We ran r²SCAN+rVV10 on C₁₄H₁₉NO₄ [P1̄] and found that its 2p orbital population per N atom (occupied states) is 2.3 and its centroid of the occupied N 2p PDOS (E_VBM = 0) is -7.22 eV. When Cmcm La3TaO7(001) on Pnma YAlO3(001) is calculated with r²SCAN+rVV10 with HSE06 band edges, the valence band step from YAlO₃ to La₃TaO₇ is 0.77 eV and the conduction band step from YAlO₃ to La₃TaO₇ is -1.65 eV. We ran r2SCAN on BaSr₂Zn₄ [Immm] and found that its 5p orbital population per Ba atom (occupied states) is 6.0, its centroid of the occupied Ba 5p PDOS (EF = 0) is -13.93 eV, its 3d orbital population per Zn atom (occupied states) is 10 and its centroid of the occupied Zn 3d PDOS (EF = 0) is -7.38 eV. When Sr₃Ga₂As₄ [C2/c] (at 600 K) is calculated with r²SCAN+rVV10, the median free path of the heat carriers is 16 nm, the median heat-carrier speed is 2.3 km s⁻¹ and the median phonon scattering time for heat-carrying modes is 5.6 ps. We ran PET-OMat-S (machine-learned potential) on W₂NiAl₃ [R3̄m] and found that its lowest optical-branch frequency at the BZ center (negative for an imaginary mode) is 97.13 cm⁻¹. When Na2TlNpBr6 [R3] is calculated with r²SCAN+U, the EFG Vzz (Tl) is 4.46 ×10²¹ V/m² and the (Vxx − Vyy)/Vzz at the Tl site is 0.00. When Cs2NaSe2 [C2/m] is calculated with r²SCAN+rVV10, the me* (17° from [001]) is 0.54 m0, the electron m* (∥ b) is 1.1 m0 and the mn* at 17° to the bc-plane normal is 3.3 m0. We ran PBEsol on the (0 1 0) AgH₃NBr surface [P2₁/m] (14.8 Å film) and found that its specific surface energy is 0.1 J/m^2. When CdMn₄Se₄Te [Cm] is calculated with PBEsol (remark: not the ground state), the average of the 4 shortest interatomic distances from the Mn site is 2.565 Å. When Ba₂InSbS₅ [Cmc2₁] is calculated with r²SCAN+rVV10, the centroid of the occupied Sb 5s PDOS (E_VBM = 0) is -7.88 eV, the 5p orbital population per Sb atom (occupied states) is 2.3, the 3p orbital population per S atom (occupied states) is 5.0 and the centroid of the occupied S 3p PDOS (E_VBM = 0) is -2.31 eV. When the F vacancy (VF) in BaTe₂F₁₀ [C2/c] (site 8f at 0.17 0.1 0.46) is calculated with r²SCAN+rVV10 with HSE06 band edges (remark: further charges may be stable), the (+1/−1) thermodynamic transition level above the valence band edge is 3.88 eV and the (+1/−1) thermodynamic transition level below the conduction band edge is 2.68 eV. When cubic HfV₂O₇ [Pa3̄] is calculated with r2SCAN, the energy above the ground-state hull is 0.0 meV atom⁻¹, the cohesive energy Ec is 6.48 eV atom⁻¹, the crystal density is 3.73 g/cm3 and the ΔHf (incl. SOC) is -2.915 eV atom⁻¹.